First-principles data

At the r2SCAN+rVV10 level, Ta3AlC2(0001) (P63/mmc) on Ge(111) (Fd-3m) shows a shortest distance across of 2.63 Å and an interface dipole of 0.44 eV. At the r2SCAN+rVV10 level, In(101) (I4/mmm) on Ge(100) (Fd-3m) shows a shortest distance across of 2.73 Å and an interface dipole of -0.41 eV. According to r2SCAN+rVV10, P-3m1 PdTe2(0001) on P4mm BaTiO3(100) has a shortest distance across of 3.07 Å and an interface dipole of -0.18 eV. At the r2SCAN+rVV10 level, MgAg(100) (Pm-3m) on BaSi2O5(100) (Pnma), coincidence cell 2 shows a shortest distance across of 2.23 Å and an interface dipole of 2.03 eV. According to r2SCAN+rVV10, PdCu3(100) (Pm-3m) on RuS2(100) (Pa-3) has a shortest distance across of 2.26 Å and an interface dipole of 0.24 eV. According to r2SCAN+rVV10, Cu(100) (Fm-3m) on MgSe(100) (Fm-3m) has a shortest distance across of 2.48 Å and an interface dipole of 1.10 eV. According to r2SCAN+rVV10, Co2AlSi2(11-20) (P-3m1) on InOF(011) (Fddd) has a shortest distance across of 1.78 Å and an interface dipole of 0.44 eV. At the r2SCAN+rVV10 level, PtCoO2(01-12) (R-3m) on InSb(110) (F-43m) shows a shortest distance across of 2.10 Å and an interface dipole of 0.732 eV.